Calculated properties

## BaSr2Ge3O9 [P-1, no. 2]
DFT-r2SCAN results
remark: without LO-TO splitting
highest phonon wavenumber at q = 0 (without LO–TO splitting): 828 1/cm

## PdAuF5 [P-1, no. 2], at T = 300 K
DFT-r2SCAN results
median mean free path Λ of thermal energy carriers: 8.9 nm
median phonon group velocity (heat-carrying modes): 2.1 km/s
τ_median of heat-conducting phonons: 4.1 ps

## Ca3Mg2Au3 [P-31m, no. 162]
OFR2 results
density of states N(E) averaged over approximately E_F ± 0.4 eV: 0.539 states/eV per atom

## a-Pd40Cu30P20Ni10
DFT-r2SCAN results
remark: a learned potential made the glass
electrical resistivity at 300 K from the Kubo-Greenwood formula: 157 uOhm cm

## MgNi4Si2 [I4/mcm, no. 140]
DFT-r2SCAN results
unscreened intraband plasma energy: 4.16 eV
lowest unscreened intraband plasma energy over electric-field directions: 3.95 eV
lowest-energy plasmon: 18.25 eV
plasmonic FOM (−Re ε/Im ε) at 633 nm: 0.43
solar absorptance α_s (opaque): 42 %
light transmittance τ_v of a 10 nm layer: 38 %

## laurite (RuS2)
DFT-r2SCAN results
low-frequency dielectric constant: 17.5

## ZnIn2GeAs4 [I-42m, no. 121]
Boltzmann equation in r2SCAN+rVV10 results
relative coherence contribution to the lattice thermal conductivity at 300 K (BTE, r2SCAN): 0.82 %
r2SCAN Boltzmann-transport lattice thermal conductivity anisotropy (highest/lowest direction) at 300 K: 1.03
κ_lat along the lowest-conductivity axis (T = 300 K, BTE, r²SCAN): 13.03 W/mK
average relative linewidth ⟨Γ/ω⟩ at 300 K from the r2SCAN phonon Boltzmann equation: 1.07 %
direction-averaged lattice thermal conductivity κ_L at 300 K from dispersion-corrected r2SCAN: 13.34 W/mK

## hexagonal Laves phase CeOs2
the RPA on the bulk modulus (on r2SCAN's orbitals) results
bulk modulus in the random-phase approximation: 223 GPa

## GaSn5 [Cmmm, no. 65]
DFT-r2SCAN results
unscreened intraband plasma energy: 10.07 eV
lowest unscreened intraband plasma energy over electric-field directions: 9.63 eV
lowest-energy plasmon: 13.42 eV
plasmonic FOM (−Re ε/Im ε) at 633 nm: 1.3
solar absorptance α_s (opaque): 12 %
light transmittance τ_v of a 10 nm layer: 9 %

## BaYAgTe2S [Cmcm, no. 63], at T = 300 K
r2SCAN+rVV10 results
phononic part of the thermal conductivity for heat flow along the crystallographic a axis: 2.5 W/mK
b-direction phonon thermal conductivity k_ph: 1.5 W/mK
κ_L along c: 1.8 W/mK

## Ba3Ni3Ga8 [Immm, no. 71]
DFT-r2SCAN results
interband contribution to ε_2 at 3 eV: 12
interband contribution to ε_2 at 5 eV: 7.4

## HgZn3SeTe3 [R3m]
r2SCAN+D3(BJ)-ATM results
hole effective mass (harmonic mean over directions): 0.152 m₀

## C18H32CdN6O8 [C2, no. 5], F_O center, 4c site (0.07, 0.29, 0.31)
r2SCAN+rVV10 with HSE06 band edges results
no. of unpaired e⁻ (charge +1): 0.00
no. of unpaired e⁻ (charge 0): 1
no. of unpaired e⁻ (charge -1): 0.00

## Fm-3m ZrO2(110) on P2/c GdTaO4(001)
r2SCAN+rVV10 results
W_sep: 1.98 J m⁻²
shortest distance across the interface: 1.92 Å
interface dipole potential: -1.07 eV

## Ti3B4 [Immm]
DFT-r2SCAN results
wavelength at the reflectance minimum: 540 nm
reflectance at the dip: 46 %

## Ti4GeSi3 [P21/m, no. 11], at T = 600 K
DFT-r2SCAN results
remark: metallic, and in good metals electrons carry most of the heat; by r2SCAN, their part is 29 W/(m K) at 300 K; the lattice part leaves out scattering by electrons, so may be too high
lattice thermal conductivity (k_L): 8.5 W/mK
lattice thermal conductivity without isotope scattering: 8.8 W/mK
lattice thermal conductivity at a grain size of 100 nm: 5.9 W/mK
phonon thermal diffusivity D_ph: 3.2 mm²/s
constant-volume heat capacity: 2.65 MJ/(m³ K)
heat-capacity-weighted anharmonic linewidth (% of frequency): 1.0

## Au2CuIn [Fm-3m]
DFT-PBEsol results
E_form: -0.09 eV atom⁻¹

## Sr2AuSi [Amm2]
DFT-r2SCAN results
electrical resistivity at 300 K: 45.0 uOhm cm

## Ge3O4 [P42/mbc, no. 135]
DFT-r2SCAN results
ion-clamped dielectric constant: 4.81
phonon contribution to the static permittivity: 9.69
refr. index: 2.19
birefringence: 0.045
normal-incidence reflectivity from ε_∞: 0.140
electronic polarizability α_e: 12.2 Å³ per formula unit

## Mg3Ti2VN6 [C2/m], double counting: fixed, bands: pbesol, kelvin: 600
PBEsol+DMFT at 600 K with a fixed double counting results
share of the density of states projected onto magnetic ions at the poorer gap edge in dynamical mean-field theory (0 if there is no gap or a wide band sets it): 0.00 %

## KLaTe2 [R-3m, no. 166], Te_i center
r2SCAN+rVV10 with HSE06 band edges results
remark: further charges may be stable
ZPL energy for hole capture by the -2 charge state: 1.90 eV
d_FC (hole capture, initial charge state -2): 0.62 eV
average vibrational quantum for hole capture by a center of charge -2: 14 meV
S (Huang–Rhys, lower bound) for h⁺ capture at q = -2: 44.2
classical barrier for nonradiative hole capture in charge state -2: 0.67 eV
photoluminescence peak energy for radiative recombination of a valence-band hole with the defect in charge state -2: 1.29 eV

## C15H17O4P [P21, no. 4]
r2SCAN+rVV10 shifted to the HSE06 gap results
optical absorption edge at 1 μm⁻¹ (direct transitions only): 3.95 eV
computed energy difference ΔE (absorption onset minus band gap): 0.23 eV
optical absorption edge at 10 μm⁻¹ (direct transitions only): 4.00 eV
direct absorption coefficient at 589 nm: 0.00 per μm
η_max of an ideal 0.5 μm thick solar cell (direct transitions only): 0.0 %

## Sc4P3S [Cmmm]
DFT-r2SCAN results
mean Sc Bader volume: 10.5 Å³
mean P Bader volume: 26.9 Å³
mean S Bader volume: 25.3 Å³

## Cr3Tc2C4 [R3m, no. 160]
DFT-r2SCAN results
E_form: 0.06 eV atom⁻¹